Simulation summary

PdNi intermetallic in #164 by DFT-r2SCAN (remark: another spin order may be lower) -> net magnetic moment per formula unit 1.08 μB
Na4BaP2 in R-3m by r²SCAN+rVV10 -> net magnetic moment per formula unit 0.00 μB
CaAlBO$_4$ in #1 by DFT-r2SCAN -> net magnetic moment per formula unit 0.00 μB
tin(II) selenide in #12 by DFT-r2SCAN -> net magnetic moment per formula unit 0.00 μB
Bi$_4$Ge$_5$OsO$_{18}$ in #1 by r²SCANh -> net magnetic moment per formula unit 0.00 μB
Sr$_2$NiSiO$_5$ in #123 by DFT-r2SCAN -> net magnetic moment per formula unit 0.00 μB
Mn$_2$FeSbO$_6$ in #146 by r²SCAN+U -> net magnetic moment per formula unit 5.0 μB
Ba$_2$PtTiO$_6$ (barium platinum titanium oxide) in #225 by DFT-HSE06 -> net magnetic moment per formula unit 0.00 μB
Gd$_2$ScInO (gadolinium scandium indium oxide) in #123 by DFT-PBEsol (remark: not the ground state) -> net magnetic moment per formula unit 14.20 μB
2-manganese tetraphosphide by LAK -> net magnetic moment per formula unit 0.00 μB
Be$_4$Sb$_5$I in #82 by r²SCAN+rVV10 -> net magnetic moment per formula unit 0.00 μB
Zr3NbSe8 in R-3m by r²SCAN+rVV10 -> net magnetic moment per formula unit 0.00 μB
VTa$_2$NbO$_8$ (vanadium tantalum niobium oxide) in #65 by DFT-PBEsol (remark: another spin order may be lower) -> net magnetic moment per formula unit 3.09 μB
AgMg$_2$GaSe$_4$ (silver magnesium gallium selenide) in #121 by r²SCAN+rVV10 -> net magnetic moment per formula unit 0.00 μB
B2 TiAu in #221 by r²SCAN+SOC (remark: doubtful; another spin order may be lower) -> net magnetic moment per formula unit 1.09 μB
KMgP in P4/nmm by DFT-HSE06 -> net magnetic moment per formula unit 0.00 μB
Cr5Al6 in Immm by DFT-PBEsol (remark: not the ground state) -> net magnetic moment per formula unit 12.32 μB
Ti3Zn2 in I4/mmm by DFT-r2SCAN (remark: the magnetic order is undecided) -> net magnetic moment per formula unit 0.73 μB
K2CuAs in Cmcm by DFT-r2SCAN -> net magnetic moment per formula unit 0.00 μB
BeSi$_2$O$_5$ in #13 by DFT-r2SCAN -> net magnetic moment per formula unit 0.00 μB
Ti10V3Ge in P63/mmc by DFT-PBE -> net magnetic moment per formula unit 0.00 μB
Co2(SeO3)F2 in Pnma by r²SCAN+U -> net magnetic moment per formula unit 0.00 μB
SrCrAlO$_4$ (strontium chromium aluminum oxide) in #5 by PBE+U (remark: another spin order may be lower) -> net magnetic moment per formula unit 3.00 μB
Sc$_2$HfIn intermetallic in #11 by DFT-r2SCAN -> net magnetic moment per formula unit 1.06 μB